formula, space group, theory, reflectance (450 nm) [%], reflectance (550 nm) [%], reflectance (633 nm) [%], reflectance (650 nm) [%]
Sc2Ir5GeB2, "P4/mbm, no. 127", DFT (r2SCAN), 50, 50, 45, 44
Ba2AgZn5, "Cmcm, no. 63", DFT (r2SCAN), 53, 66, 68, 69
Y4GeAs2S, "P2/m, no. 10", DFT (r2SCAN), 34, 34, 34, 34
HfRhPt4, "C2/m, no. 12", DFT (r2SCAN), 55, 60, 66, 67
LaRh4Sn6, I-42m, DFT (r2SCAN), 51, 52, 50, 50
HfZrFeRu, "F-43m, no. 216", DFT (r2SCAN), 52, 52, 49, 48
Sr2Pd6ZnAs, "C2/m, no. 12", DFT (r2SCAN), 52, 51, 50, 49
Sr4Pd2Al3, "C2/m, no. 12", DFT (r2SCAN), 45, 55, 64, 65
La3Rh2Ge4, "C2/m, no. 12", DFT (r2SCAN), 46, 45, 44, 45
Y3Ni7Zn2, "R-3m, no. 166", DFT (r2SCAN), 54, 60, 64, 64
Sc4Pd2ZnIn, R-3m, DFT (r2SCAN), 36, 34, 35, 36
Ta5Ge3, "I4/mcm, no. 140", DFT (r2SCAN), 45, 50, 51, 52
Sc3IrGa5, "Amm2, no. 38", DFT (r2SCAN), 51, 50, 53, 53
Pt9ZnSb2, "P4/mmm, no. 123", DFT (r2SCAN), 61, 63, 59, 59
Ca2LaBiN, "P4/mmm, no. 123", r2SCAN+rVV10, 32, 24, 19, 18
Y6Bi3SbTe2, "C2/m, no. 12", r2SCAN+rVV10, 38, 37, 34, 33
ScNiSn2, Cmcm, DFT (r2SCAN), 54, 52, 52, 53
PdPtCuSn, "I-4m2, no. 119", DFT (r2SCAN), 48, 49, 53, 54
Cu3Ag5, "P4mm, no. 99", DFT (r2SCAN), 62, 79, 90, 91
La2Pd4Pt2P, I4/mmm, DFT (r2SCAN), 44, 41, 44, 45
CuAu5Bi4, "I4, no. 79", DFT (r2SCAN), 67, 74, 75, 75
La2Rh2In, P4/mbm, DFT (r2SCAN), 52, 55, 57, 58
Hf2TiAl3, "P6_3/mmc, no. 194", DFT (r2SCAN), 54, 50, 55, 56
TiFe2Al5, "I4/mmm, no. 139", DFT (r2SCAN), 52, 54, 56, 56